Computed values

| compound | space group | theory | result |
|---|---|---|---|
| LaZn5 | P6/mmm | GGA-PBEsol | unit cell volume (6 atoms) 104.5 Å³ |
| Na2WBr6 | Fm-3m | BEEF-vdW | unit cell volume (Z = 4) 1126 Å³ |